When the junction between Si$_{1-x}$Ge$_{x}$ (x = 0.25) and Si$_{0.75}$Ge$_{0.125}$Sn$_{0.125}$, strained to Ge (001) is calculated with HSE06 + spin-orbit coupling, the band offset CBM(Si$_{0.75}$Ge$_{0.125}$Sn$_{0.125}$) − CBM(Si$_{0.75}$Ge$_{0.25}$) is 0.190 eV, the band offset VBM(Si$_{0.75}$Ge$_{0.25}$) − VBM(Si$_{0.75}$Ge$_{0.125}$Sn$_{0.125}$) is -0.0426 eV, the calculated energy gap of Si$_{0.75}$Ge$_{0.25}$ is 0.537 eV and the calculated energy gap of Si$_{0.75}$Ge$_{0.125}$Sn$_{0.125}$ is 0.684 eV.